PBEsol predicts that LaCsSeTe (#160) has a mean electron effective mass of 0.54 m_e.

r2SCAN gives Ag3PSe4 (Pmn21) a net magnetic moment of 0.00 μB/atom.

r2SCAN predicts that LaIn3 (#194) has an electrons per atom (filled shells, In 5p) of 1.8 and a band centre from the Fermi level (filled shells, In 5p) of -2.59 eV.

r2SCAN gives Mn2Ir (Cmmm) a largest atomic moment of 3.68 μB, a magnetisation of 0.00 T, a size of the spin polarisation at Fermi level of 0.00 % and a lead of parallel spins over the best other order of -301 meV per magnetic atom.

r2SCAN+rVV10 predicts that the 121Sb Mössbauer spectrum of Ca2YPaSb4 (#10) has a mean isomer shift against InSb of 1.12 mm/s.

r2SCAN predicts that LiPaVS4 (#74) has a formation energy of -1.64 eV/atom.

r2SCAN+SOC gives holes in Sr2CeO4 (#55) a Seebeck coefficient at 900 K (doping 1e+18 per cm³) of 812 μV/K, a Seebeck coefficient at 900 K (doping 1e+19 per cm³) of 613 μV/K, a Seebeck coefficient at 900 K (doping 1e+20 per cm³) of 415 μV/K and a Seebeck coefficient at 900 K (doping 1e+21 per cm³) of 219 μV/K.

r2SCAN gives a-Ca7Zr2Mg (remark: a learned potential made the glass; the alloy has partly unmixed; not converged) a thermopower at 300 K of 3.9 μV/K.